Cs4Rb2Mn2O7 (space group P21/c) | PBE+U | cell volume V: 712.5 Å³ | number of atoms in the cell: 30
Ag5Se2S (space group Imm2) | DFT (r2SCAN) | volume of the conventional unit cell: 350.7 Å³ | number of formula units Z: 2